First-principles data

Q: What does HSE06 give for the (10-12) surface of BiCoSeO6 [P-31c] (ending in 3 O over O, from the bulk band edges)?
A: The surface electron affinity is 4.66 eV.

Q: What does r2SCAN+rVV10 give for the anti-K2NiF4-type Ca4Bi2O(107) surface (a half-occupied layer of CaBi2 termination above Ca, from the bulk band edges)?
A: The surface electron affinity is 2.48 eV.

Q: What does r2SCAN give for the Ag2 Hg1 S2 Se2 Si1(100) surface [No. 5] (a half-occupied layer of Ag termination above Se, from the bulk band edges)?
A: The surface electron affinity is 4.46 eV.

Task: estimate the r2SCAN result for the MgSeO3·2H2O(010) surface [No. 14] (H (out of OH) termination above H, O (out of MgSeOH), O, O, MgSeH (out of MgSeOH), O, O (out of OH) and H, from the bulk band edges).
Answer: surface electron affinity 1.96 eV

Task: estimate the r2SCAN+rVV10 result for the (01-18) face of lead tin telluride PbSnTe2 [No. 160] (Pb termination above Te, from the bulk band edges).
Answer: surface electron affinity 3.71 eV

Task: estimate the HISS result for the (001) surface of CsBeF3 [P212121] (6.5 Å film).
Answer: surface electron affinity 0.48 eV

Q: What does PBEsol give for a P(O) center (3-fold site) in a sheet of PdSeO3 (palladium selenite) (on 1 of 18 sublattice sites) (remark: doubtful)?
A: The electron affinity is 4.37 eV.

Task: estimate the PBEsol result for the (001) face of GaTaO4 (gallium tantalate) [No. 12] (12.8-Å-thick slab).
Answer: surface electron affinity 3.36 eV

Q: What does HSE06 give for the Ca2 O2 S2 Sn1(001) surface [No. 12] (S termination above Ca, from the bulk band edges)?
A: The surface electron affinity is 2.08 eV.

Task: estimate the HSE06 result for the (001) surface of IO2F [P212121] (ending in O over F, from the bulk band edges).
Answer: surface electron affinity 5.57 eV

Task: estimate the r2SCAN result for the (100) surface of Ba2CaTeO6 [Fm-3m] (ending in CaTeO4 over O, from the bulk band edges).
Answer: surface electron affinity 1.44 eV

Task: estimate the HSE06 result for the F1 Ga1 O4 S1(011) surface [No. 2] (O termination above S, from the bulk band edges).
Answer: surface electron affinity 4.78 eV